Calculated properties

Q: What does r²SCAN+rVV10 with HSE06 band edges give for the ZnSe(100)/Zn₃P₂(001) heterojunction?
A: The VBM of ZnSe relative to Zn₃P₂ is -0.695 eV and the CBM of ZnSe relative to Zn₃P₂ is 0.475 eV.